Computed values

[GGA-PBEsol] Mn3CoMoGe3 (P6322): near-Fermi-level density of states (DOS, window half-width ≈ 0.4 eV) = 0.769 states/eV per atom, spin polarization near the Fermi level = -41.26 %, maximum local spin moment = 3.059 μ_B
[PBEsol on HSE06 bands+SOC] Ba2SbH (P4/nmm): directionally averaged electron mobility at 300 K = 125.7 cm² V⁻¹ s⁻¹, electron mobility perpendicular to the c axis at 300 K = 156.3 cm² V⁻¹ s⁻¹, c-axis electron mobility μn (300 K) = 64.67 cm² V⁻¹ s⁻¹, hole mobility μh at 300 K (averaged over directions) = 87.63 cm² V⁻¹ s⁻¹, hole mobility within the (001) plane at 300 K = 110.0 cm² V⁻¹ s⁻¹, hole mobility along the c axis at 300 K = 42.85 cm² V⁻¹ s⁻¹